First-principles data

Within r²SCAN, MgThGe2 in I4/mmm, no. 139 is found to have an electrons per atom (filled shells, Th 6d) of 2.8, a band centre from the Fermi level (filled shells, Th 6d) of -2.76 eV, an electrons per atom (filled shells, Th 5f) of 0.5, a band centre from the Fermi level (filled shells, Th 5f) of -1.45 eV, an electrons per atom (filled shells, Ge 4s) of 1.4 and a band centre from the Fermi level (filled shells, Ge 4s) of -8.22 eV.
SnPt3Y in I4mm, no. 107 was studied in r²SCAN, where its electrons per atom (filled shells, Y 4d) equals 1.9, its band centre from the Fermi level (filled shells, Y 4d) equals -3.18 eV, its electrons per atom (filled shells, Pt 5d) equals 9.0, its band centre from the Fermi level (filled shells, Pt 5d) equals -3.48 eV, its electrons per atom (filled shells, Sn 5s) equals 1.4 and its band centre from the Fermi level (filled shells, Sn 5s) equals -8.20 eV.
Within r²SCAN, AlNi3Fe in C2/m, no. 12 is found to have an electrons per atom (filled shells, Fe 3d) of 6.7, a band centre from the Fermi level (filled shells, Fe 3d) of -3.08 eV, an electrons per atom (filled shells, Ni 3d) of 8.9, a band centre from the Fermi level (filled shells, Ni 3d) of -2.13 eV, an electrons per atom (filled shells, Al 3p) of 2.6 and a band centre from the Fermi level (filled shells, Al 3p) of -4.30 eV.
Within r²SCAN, Sr2CmOsO6 in P21/c is found to have an electrons per atom (filled shells, O 2p) of 5.0 and a band centre from the valence band top (filled shells, O 2p) of -3.56 eV.
Within r²SCAN, AlTiZrHf in I-4m2, no. 119 is found to have an electrons per atom (filled shells, Hf 5d) of 3.1, a band centre from the Fermi level (filled shells, Hf 5d) of -1.60 eV, an electrons per atom (filled shells, Zr 4d) of 3.2, a band centre from the Fermi level (filled shells, Zr 4d) of -1.67 eV, an electrons per atom (filled shells, Ti 3d) of 2.8 and a band centre from the Fermi level (filled shells, Ti 3d) of -1.21 eV.
LaRb3Te2O9 in P63/mmc, no. 194 was studied in r²SCAN, where its electrons per atom (filled shells, Rb 4p) equals 6.0, its band centre from the valence band top (filled shells, Rb 4p) equals -8.81 eV, its electrons per atom (filled shells, La 5d) equals 1.2, its band centre from the valence band top (filled shells, La 5d) equals -2.82 eV, its electrons per atom (filled shells, La 4f) equals 0.2 and its band centre from the valence band top (filled shells, La 4f) equals -1.79 eV.
C18H20CuN2O4 in P-1 was studied in r²SCAN+rVV10, where its electrons per atom (filled shells, C 2p) equals 2.8, its band centre from the valence band top (filled shells, C 2p) equals -5.35 eV, its electrons per atom (filled shells, O 2p) equals 4.6 and its band centre from the valence band top (filled shells, O 2p) equals -5.02 eV.
Bi4Ir in R-3m, no. 166 was studied in r²SCAN+rVV10, where its electrons per atom (filled shells, Ir 5d) equals 8.1, its band centre from the Fermi level (filled shells, Ir 5d) equals -3.15 eV, its electrons per atom (filled shells, Bi 6s) equals 1.9, its band centre from the Fermi level (filled shells, Bi 6s) equals -11.28 eV, its electrons per atom (filled shells, Bi 6p) equals 3.0 and its band centre from the Fermi level (filled shells, Bi 6p) equals -3.39 eV.
BiInIr2Nb2 in I-42d, no. 122 was studied in r²SCAN, where its electrons per atom (filled shells, In 5p) equals 2.4, its band centre from the valence band top (filled shells, In 5p) equals -2.45 eV, its electrons per atom (filled shells, Bi 6s) equals 1.6, its band centre from the valence band top (filled shells, Bi 6s) equals -11.86 eV, its electrons per atom (filled shells, Bi 6p) equals 3.4 and its band centre from the valence band top (filled shells, Bi 6p) equals -3.76 eV.
Zn3Au2Ba2 in C2/m, no. 12 was studied in r²SCAN, where its electrons per atom (filled shells, Ba 5p) equals 6.0, its band centre from the Fermi level (filled shells, Ba 5p) equals -14.18 eV, its electrons per atom (filled shells, Au 5d) equals 9.8, its band centre from the Fermi level (filled shells, Au 5d) equals -4.93 eV, its electrons per atom (filled shells, Zn 3d) equals 10 and its band centre from the Fermi level (filled shells, Zn 3d) equals -7.49 eV.
HfLiCsSe3 in Cmcm, no. 63 was studied in r²SCAN+rVV10, where its electrons per atom (filled shells, Cs 5p) equals 6.0, its band centre from the valence band top (filled shells, Cs 5p) equals -8.14 eV, its electrons per atom (filled shells, Hf 5d) equals 2.6, its electrons per atom (filled shells, Se 4p) equals 4.9 and its band centre from the valence band top (filled shells, Se 4p) equals -2.06 eV.
Within r²SCAN, AuV12Ge3 in Pmmm, no. 47 is found to have an electrons per atom (filled shells, V 3d) of 4.0, a band centre from the Fermi level (filled shells, V 3d) of -1.56 eV, an electrons per atom (filled shells, Au 5d) of 9.4, a band centre from the Fermi level (filled shells, Au 5d) of -6.14 eV, an electrons per atom (filled shells, Ge 4s) of 1.4 and a band centre from the Fermi level (filled shells, Ge 4s) of -9.67 eV.